Q: What does PET-OMat-S (machine-learned potential) give for BeFe2Si (space group Fm-3m)?
A: The unit cell volume is 156.5 Å³ and the number of atoms in the cell is 16.

Task: estimate the GGA-PBE result for Fe2CuPdN (space group P4/mmm).
Answer: unit cell volume 58.18 Å³, number of atoms in the cell 5 and volume per atom 11.64 Å³

Q: What does r²SCAN+SOC give for CaRh2Ge2 (space group I4/mmm)?
A: The unit cell volume (10 atoms) is 178.6 Å³.

Task: estimate the r²SCAN+rVV10 result for Ca2BiBr (space group I41/amd).
Answer: cell volume V 506.7 Å³ and number of formula units Z 4

Task: estimate the GGA-PBE result for B2 ZrRh.
Answer: unit cell volume 35.74 Å³ and number of formula units Z 1

Q: What does r²SCAN give for YHfN2 (space group I41/amd)?
A: The volume of the conventional unit cell (16 atoms) is 206.6 Å³.

Q: What does r²SCAN+rVV10 give for ScHf3N5 (space group Cmcm)?
A: The cell volume (36 atoms) is 421.9 Å³.

Task: estimate the DFT-LDA result for niobium monoboride (space group Pnma).
Answer: volume of the unit cell 87.89 Å³ and number of atoms in the cell 8